According to HSE06+SOC, Bi3InS6 [R3m, No. 160] has a σ/τ (undoped, 600 K) of 0.0015 ×10¹⁸ per Ω m s and a σ/τ (undoped, 900 K) of 0.035 ×10¹⁸ per Ω m s.